r²SCAN with HSE06's shift predicts that melt-quenched amorphous Se₀.₆₁S₀.₃₁Ge₀.₀₈ (remark: a learned potential made the glass) has a n at 1550 nm of 2.409.
r²SCAN with HSE06's shift gives melt-quenched amorphous Se₀.₈₉Ge₀.₁₁ (remark: a learned potential made the glass) a n at 1550 nm of 2.549.